PBEsol gives ZrO2 (space group P42/nmc, no. 137) a cell volume of 66.59 Å³ and a number of atoms in the cell of 6.

r²SCAN predicts that L12 Pt3Co has a cell volume (4 atoms) of 57.99 Å³ and a volume per atom of 14.50 Å³.

r2SCAN+rVV10 predicts that Cr6Mn4Si2Te15 (space group P31m, no. 157) has a cell volume (Z = 1) of 761.4 Å³.

PBEsol gives Ti2OsRu3Si2 (space group Pn-3m) a cell volume of 210.4 Å³ and a number of atoms in the cell of 16.

r²SCAN predicts that LaCuO3 (space group Pbcm) has a cell volume (Z = 4) of 278.0 Å³ and a volume per atom of 13.90 Å³.

r²SCAN predicts that Cu2Ca3SrO6 (space group Cm, no. 8) has a cell volume of 310.3 Å³, a number of atoms in the cell of 24 and a volume per atom of 12.93 Å³.

HSEsol gives InSc2KTe4 (space group C2/m, no. 12) a cell volume (Z = 2) of 489.0 Å³ and a volume per atom of 30.56 Å³.

PBEsol gives AlGaN2 (space group P3m1, no. 156) a cell volume of 43.80 Å³ and a number of atoms in the cell of 4.

r²SCAN predicts that GaZnSr (space group P-6m2, no. 187) has a cell volume of 74.70 Å³ and a number of formula units Z of 1.

r²SCAN predicts that Al4MgNa6Si13O36 (space group C2, no. 5) has a cell volume of 1208 Å³ and a number of atoms in the cell of 120.

r²SCAN predicts that Y2SeOF2 (space group P4mm) has a cell volume (Z = 1) of 95.97 Å³.

r²SCAN gives HgPtCs2 (space group P-3m1, no. 164) a cell volume (Z = 1) of 163.8 Å³ and a volume per atom of 40.94 Å³.